## Ga5Au2Sr (C2/m)
r2SCAN results
real part of the dielectric constant at a wavelength of 633 nm: -10
imaginary dielectric function ε_2(633 nm): 30

## Bi2In2Ca (I4/mmm)
r2SCAN+rVV10 results
real part of the dielectric constant at a wavelength of 633 nm: -9.8
imaginary dielectric function ε_2(633 nm): 18

## La3SnN (P63/mmc)
r2SCAN+rVV10 results
real part of the dielectric constant at a wavelength of 633 nm: 2.7
imaginary dielectric function ε_2(633 nm): 12

## FeMnTaTi (P4mm)
r2SCAN results
real part of the dielectric constant at a wavelength of 633 nm: 19
imaginary dielectric function ε_2(633 nm): 31

## Pt2BiTe2 (P63/mmc)
r2SCAN+rVV10 results
real part of the dielectric constant at a wavelength of 633 nm: -4.2
imaginary dielectric function ε_2(633 nm): 23

## TiPdPt2 (P4/mmm)
r2SCAN results
real part of the dielectric constant at a wavelength of 633 nm: 12
imaginary dielectric function ε_2(633 nm): 46

## Ni6VGe (P4/mmm)
r2SCAN results
real part of the dielectric constant at a wavelength of 633 nm: -11
imaginary dielectric function ε_2(633 nm): 36

## GaPtRhMn (I-4m2)
r2SCAN results
real part of the dielectric constant at a wavelength of 633 nm: 4.7
imaginary dielectric function ε_2(633 nm): 28

## GaZr4Ge (I422)
r2SCAN results
real part of the dielectric constant at a wavelength of 633 nm: 3.1
imaginary dielectric function ε_2(633 nm): 17

## RuY3 (Pnma)
r2SCAN results
real part of the dielectric constant at a wavelength of 633 nm: 2.7
imaginary dielectric function ε_2(633 nm): 21

## InCu5Pt6 (P2/m)
r2SCAN results
real part of the dielectric constant at a wavelength of 633 nm: -6.7
imaginary dielectric function ε_2(633 nm): 16

## AlPd2Mg (P4/mmm)
r2SCAN results
real part of the dielectric constant at a wavelength of 633 nm: -9.0
imaginary dielectric function ε_2(633 nm): 3.6

## Ni2MgSi2 (I4/mmm)
r2SCAN results
real part of the dielectric constant at a wavelength of 633 nm: -11
imaginary dielectric function ε_2(633 nm): 14

## PdIrCaSi2 (I-4m2)
r2SCAN results
real part of the dielectric constant at a wavelength of 633 nm: -6.9
imaginary dielectric function ε_2(633 nm): 13

## Zr3Pd (Pm-3n)
r2SCAN results
real part of the dielectric constant at a wavelength of 633 nm: -11
imaginary dielectric function ε_2(633 nm): 27

## InPtNi4 (F-43m)
r2SCAN results
real part of the dielectric constant at a wavelength of 633 nm: -8.9
imaginary dielectric function ε_2(633 nm): 21